Within r2SCAN meta-GGA, the TiNbB3 (131) surface (#63) is found to have an electron work function of 4.32 eV.
A (110)-oriented slab of HgSb2 (~10 Å thick, outermost Sb replaced by Bi) was studied in TM, where its electron work function equals 3.99 eV.
the HfTi2AlN (010) surface (#63) was studied in r2SCAN meta-GGA, where its electron work function equals 4.85 eV.
the Ti5TaC5 (001) surface (#12) (outermost layer half a layer of Ti, subsurface TiC) was studied in r2SCAN meta-GGA, where its electron work function equals 3.08 eV.
the ScCuSi (0001) surface (#189) (outermost layer Cu3Si2, subsurface Sc3Si) was studied in r2SCAN meta-GGA, where its electron work function equals 4.92 eV.
the α-NbPt3 (100) surface (outermost layer NbPt3, subsurface NbPt3) was studied in r2SCAN meta-GGA, where its electron work function equals 5.05 eV.
the TaNbC2 (10-11) surface (#166) (outermost layer half a layer of Nb, subsurface C) was studied in r2SCAN meta-GGA, where its electron work function equals 2.85 eV.
Within r2SCAN meta-GGA, the Ti6In2O (001) surface (#12) is found to have an electron work function of 4.35 eV.
the thiospinel CoRh2S4 (110) surface (outermost layer S, subsurface Rh) was studied in r2SCAN meta-GGA, where its electron work function equals 5.11 eV.
the Hf2WGa2 (100) surface (#127) (film 3.4 angstroms in thickness) was studied in v2-sregTM, where its electron work function equals 4.10 eV.
The (100) surface of Heusler Ni2MnGe (Fm-3m) (ending in MnGe over 2 Ni) was studied in r2SCAN meta-GGA, where its electron work function equals 3.92 eV.
the AcPb3 (150) surface (#63) was studied in r2SCAN meta-GGA, where its electron work function equals 3.38 eV.